DFT results

Crystal	Space group	Case	Theory	Remark	Result
KCoS2	P-3m1	-	r2SCAN shifted to the HSE06 gap	-	calculated blueshift of the absorption onset from the bandgap 0.62 eV; direct optical absorption onset E_onset at 10 μm⁻¹ 2.94 eV; direct contribution to the absorption coefficient at 589 nm 0.00 per μm; limiting efficiency of a 0.5-micrometre-thick solar cell based on the direct absorption spectrum 5.3 %
PtVTi2N	P4/mmm	-	DFT-r2SCAN	-	C11 413 GPa; C12 129 GPa; C13 109 GPa; C33 439 GPa; C44 95.6 GPa; C66 124 GPa
AgCuCdSiTe4	I-4	B on Si's site	the study of a defect (r2SCAN+rVV10, against HSE06's band edges)	-	defect formation energy for a midgap Fermi level, minimized over the allowed atomic chemical potentials 0.86 eV
RhAg2KF6	R-3	-	DFT-r2SCAN	-	hull distance 31 meV/atom; E_coh 3.56 eV per atom; D_calc 5.05 g/cc
CdIn4P4Se	R3m	-	DFT-r2SCAN	-	lowest zone-centre optic mode frequency (negative when imaginary) 32.70 cm-1; κ_lat ⊥ c at 300 K 16.25 W/(m·K); average lattice thermal conductivity of the isotopically pure crystal at 300 K 14.01 W/(m·K)
Fe5B2P	I4/mcm	-	DFT-r2SCAN	-	interband imaginary permittivity ε″ at 3 eV 12; interband imaginary permittivity ε″ at 5 eV 8.8
Ti2ScN3	P-3m1	-	r2SCAN, quasi-harmonic to first order	-	average linear CTE at 300 K (r2SCAN) 7.2 10⁻⁶/K; linear thermal expansivity α averaged from 300 K to 1000 K using the r2SCAN meta-GGA 8.8 10⁻⁶/K; mode-averaged Grüneisen parameter at 300 K calculated with the r²SCAN functional 1.82; isochoric temperature derivative of pressure at 300 K from r2SCAN 5.57 MPa/K
Tm2Co12P7	P-6	-	DFT-r2SCAN	-	PDOS(EF) of thulium 5d orbitals per eV per atom of Tm 0.30; PDOS(EF) of cobalt 3d orbitals per eV per atom of Co 0.49; PDOS(EF) of phosphorus 3p orbitals per eV per atom of P 0.15
Zn2HgCdTe4	Cm	-	GLLB-SC	-	hole effective mass (harmonic mean over directions) 0.142 mₑ
Ba10Gd3Y2Cu15O35	Pmmm	-	DFT-r2SCAN	-	magnetic moment 0.0 μ_B/atom
Al4NiRh3	P4/mmm	-	WC	-	formation energy from the elements -1.0 eV per atom
PdKFr2F6	I4/mmm	-	DFT-r2SCAN	-	volume per atom 20 Å³/atom
AlGa7P4As4	R3m	Cd(Ga) (site 2 of 7), 14.3% Cd	HSE03	doubtful: the moment doesn't fit the electron count, so bands are partly filled on this k-mesh	calculated widest DOS gap near the Fermi level EF 0.346 eV; calculated energy gap between occupied and unoccupied states 0.000 eV; cell spin magnetic moment 0.556 μB; maximum local spin moment 0.275 μB
Au5Ba	P6/mmm	-	DFT-r2SCAN	-	rigidity modulus 18 GPa; modulus of elasticity in tension 52 GPa
Be2CdS2Se	Imm2	+1.6% uniaxial strain along [100]	DFT-PBEsol	-	total energy per atom referenced to zero strain 1.468 meV/atom; σ (uniaxial, tension positive) 1.625 GPa
rhombohedral BiBaO3	-	+2.25% biaxial strain in the (11-20) plane	DFT-r2SCAN	doubtful: the cells may differ in a second way, such as a distortion that only some of them made, so their differences needn't come from the stated change	lowest zone-centre optic mode frequency (negative when imaginary) 50.68 cm-1
(-111)-oriented C4H14Br4N2Pb surface	P-1	Br-terminated, with HBr, 4 H, H2Br, H, C, HBr, N and C2NH3 beneath, from the bulk band edges	r2SCAN+rVV10	-	E_vac − E_CBM 3.2 eV
C8H10Ag2N6O4S	C2/c	-	r2SCAN+rVV10	-	hull distance 191 meV/atom; E_coh 4.65 eV per atom; D_calc 2.81 g/cc
ferrielectric InCuP2S6	-	-	r2SCAN+rVV10	-	mean net atomic charge of Cu from Bader analysis 0.56 e; mean net atomic charge of In from Bader analysis 1.41 e; mean net atomic charge of P from Bader analysis 1.25 e; mean net atomic charge of S from Bader analysis -0.75 e
Ga3PSb2	P3m1	-	DFT-HSE06	-	lowest zone-centre optic mode frequency (negative when imaginary) 45.14 cm-1
K2Hg2SO3Cl4	P21/m	-	DFT-r2SCAN	-	hull distance 36 meV/atom; E_coh 3.03 eV per atom; D_calc 4.21 g/cc; energy of formation including the spin-orbit interaction -1.419 eV per atom
Hg2STe	P-4m2	+3% biaxial strain in the (001) plane	CHGNet 0.3.0 (machine-learned potential)	-	total energy per atom referenced to zero strain 2.631 meV/atom; average in-plane stress (tensile positive) 0.495 GPa
SnNaS2	R-3m	-	DFT-r2SCAN	-	principal EFG component Vzz at the S site 0.20 ×10²¹ V/m²; EFG asymmetry parameter η at the S site 0.00; magnitude of CQ(S) 0.334 MHz; highest-frequency S NQR line 0.167 MHz
Pt4PdSr2Ge3	P-4m2	-	DFT-r2SCAN	-	dNN(Pt–Ge) 2.43 Å; dNN(Pd–Pt) 2.63 Å; dNN(Sr–Pt) 3.25 Å
Ag2Sr2Ba	P4/mbm	-	DFT-r2SCAN	-	PDOS(EF) of barium 5d orbitals per eV per atom of Ba 0.87; PDOS(EF) of strontium 4d orbitals per eV per atom of Sr 0.46; PDOS(EF) of silver 4d orbitals per eV per atom of Ag 0.019
Y5ScRu6	Immm	-	DFT-r2SCAN	-	plasma frequency 6.07 eV; Fermi-surface rms average of vF 6.65 ×10⁵ m/s; product of resistivity and mean free path 9.45 ×10⁻¹⁶ Ω m²; ωp,min 5.72 eV; maximum plasma energy ħω_p 6.48 eV; ρ0λ along the best axis 8.40 ×10⁻¹⁶ Ω m²
TaTiN2	R3m	-	DFT-r2SCAN	-	formation energy from the elements -1.5 eV per atom
TiAlN	I-4m2	Zr substituting for Ti, 1 in 10	DFT-HSE06	-	electronic density of states near the Fermi level (within about 0.4 eV) 0.300 states/eV per atom
KCo(HCO2)3	C2/c	-	r2SCAN+U	-	2p-projected electron count per C site in the occupied bands 2.0; centre of gravity of the occupied C 2p states with respect to the top of the valence band -6.49 eV; 2p-projected electron count per O site in the occupied bands 4.8; centre of gravity of the occupied O 2p states with respect to the top of the valence band -3.65 eV
CsAgPuSeS2	P21/m	-	r2SCAN+rVV10	-	occupied Pu 5f band center relative to the Fermi level -1.67 eV; 4p-projected electron count per Se site in the occupied bands 4.7; occupied Se 4p band center relative to the Fermi level -2.20 eV; 3p-projected electron count per S site in the occupied bands 4.6; occupied S 3p band center relative to the Fermi level -2.59 eV
InAl4P2Sb3	Imm2	-0.75% uniaxial strain along [001]	revPBE0	-	calculated smallest direct gap 2.182 eV
orthorhombic ScGdO3	-	-	a learned potential, on slabs that it relaxed and DFT didn't	-	weighted surface energy ⟨γ⟩ from the Wulff construction (slabs optimised with an ML potential, not with DFT) 1.57 J/m²; surface area share of the dominant form in the equilibrium morphology (slabs relaxed by ML potential, not DFT) 61 %; Wulff shape flatness (MLIP-relaxed slabs, no DFT relaxation) 1.02; Wulff shape elongation (MLIP-relaxed slabs, no DFT relaxation) 1.05; equilibrium morphology sphericity (slabs optimised by ML potential, not by DFT) 0.93